DFT results

formula  space group  system  theory  entropy at 298.15 K [J/(mol K)]  measured
hcp ruthenium (Ru)  #194  pressurized to 3 GPa  DFT (PBEsol)  27.04  Ru (P63/mmc) at ambient pressure: standard entropy = 6.82 cal/(mol K) (298 K, low-temperature calorimetry)
2H-silver gallium oxide (AgGaO2)  -  -  DFT (PBEsol)  90.16  -
tetragonal PdO  P42/mmc  at 15 GPa  PET-OMAD-S (machine-learned potential)  38.32  PdO (P42/mmc) at ambient pressure: standard entropy = 38.9 J/(mol K) (298.15 K)
2H-copper indium oxide (CuInO2)  -  -  PET-OMAD-S (machine-learned potential)  100.60  -
trigonal CdZn2Se2Te  #156  -  PET-OMAD-S (machine-learned potential)  242.94  -
rhombohedral indium fluoride (InF3)  #167  -  PET-OMAD-S (machine-learned potential)  110.40  standard entropy = 110 J/(mol K) (298 K)
Ga2PSb  P-4m2  -  DFT (PBEsol)  131.48  -
tetragonal HfPd2  #139  -  DFT (PBEsol)  121.50  -
trigonal BAlPSb  #156  -  DFT (PBEsol)  86.88  -
rhombohedral calcium cyanamide (CaCN2)  #166  -  PET-OMAD-S (machine-learned potential)  73.00  standard entropy = 81.6 J/(mol K) (F5_1, 298 K)
hexagonal WVN2  #187  -  DFT (PBEsol)  61.64  -
rhombohedral Al2PN  #160  -  DFT (PBEsol)  68.44  -